Simulation summary

| formula | space group | functional | result |
|---|---|---|---|
| tetragonal Pt3NiMg4 | I4/mmm, #139 | r²SCAN | Ni 3d contribution to N(EF) in states per eV per Ni atom 0.61; Pt 5d contribution to N(EF) in states per eV per Pt atom 0.24 |
| orthorhombic Sn2CoLa | Cmcm, #63 | r²SCAN | La 5d contribution to N(EF) in states per eV per La atom 0.34; La 4f contribution to N(EF) in states per eV per La atom 0.063; Co 3d contribution to N(EF) in states per eV per Co atom 0.73; Sn 5s contribution to N(EF) in states per eV per Sn atom 0.026; Sn 5p contribution to N(EF) in states per eV per Sn atom 0.18 |
| tetragonal Al4FeSc2Si2 | I4/mmm, #139 | r²SCAN | Sc 3d contribution to N(EF) in states per eV per Sc atom 0.65; Fe 3d contribution to N(EF) in states per eV per Fe atom 0.63; Al 3p contribution to N(EF) in states per eV per Al atom 0.24; Si 3p contribution to N(EF) in states per eV per Si atom 0.16 |
| orthorhombic Al3Au2Ti3 | Pmmm, #47 | r²SCAN | Ti 3d contribution to N(EF) in states per eV per Ti atom 0.72; Au 5d contribution to N(EF) in states per eV per Au atom 0.094; Al 3p contribution to N(EF) in states per eV per Al atom 0.15 |
| trigonal Sn2BiBa3O9 | P-3m1, #164 | r²SCAN | Ba 5d contribution to N(EF) in states per eV per Ba atom 0.001; Bi 6s contribution to N(EF) in states per eV per Bi atom 0.32; Bi 6p contribution to N(EF) in states per eV per Bi atom 0.007; Sn 5s contribution to N(EF) in states per eV per Sn atom 0.027; Sn 5p contribution to N(EF) in states per eV per Sn atom 0.027; O 2p contribution to N(EF) in states per eV per O atom 0.080 |
| tetragonal Zn5Zr4La | P4/mmm, #123 | r²SCAN | La 5d contribution to N(EF) in states per eV per La atom 1.37; La 4f contribution to N(EF) in states per eV per La atom 0.15; Zr 4d contribution to N(EF) in states per eV per Zr atom 0.56; Zn 3d contribution to N(EF) in states per eV per Zn atom 0.010 |
| Sr5Ca6La | Immm | r²SCAN | Sr 4d contribution to N(EF) in states per eV per Sr atom 0.81; Ca 3d contribution to N(EF) in states per eV per Ca atom 0.40; La 5d contribution to N(EF) in states per eV per La atom 1.14; La 4f contribution to N(EF) in states per eV per La atom 0.051 |
| rhombohedral CuNi3 | R-3m, #166 | r²SCAN | Ni 3d contribution to N(EF) in states per eV per Ni atom 1.17; Cu 3d contribution to N(EF) in states per eV per Cu atom 0.17 |
| cubic Ga12AuLa4 | Im-3m, #229 | r²SCAN | La 5d contribution to N(EF) in states per eV per La atom 0.38; La 4f contribution to N(EF) in states per eV per La atom 0.11; Au 5d contribution to N(EF) in states per eV per Au atom 0.066; Ga 4s contribution to N(EF) in states per eV per Ga atom 0.063; Ga 4p contribution to N(EF) in states per eV per Ga atom 0.22 |
| C15 Bi2Cs | - | r2SCAN+rVV10 | Bi 6s contribution to N(EF) in states per eV per Bi atom 0.030; Bi 6p contribution to N(EF) in states per eV per Bi atom 0.57 |
| BaLaPt10 | Pmmm | r²SCAN | Ba 5d contribution to N(EF) in states per eV per Ba atom 0.12; La 5d contribution to N(EF) in states per eV per La atom 0.16; La 4f contribution to N(EF) in states per eV per La atom 0.050; Pt 5d contribution to N(EF) in states per eV per Pt atom 0.64 |
| monoclinic PtNiTe4 | P2/m, #10 | r2SCAN+rVV10 | Ni 3d contribution to N(EF) in states per eV per Ni atom 0.70; Pt 5d contribution to N(EF) in states per eV per Pt atom 0.25; Te 5s contribution to N(EF) in states per eV per Te atom 0.030; Te 5p contribution to N(EF) in states per eV per Te atom 0.42 |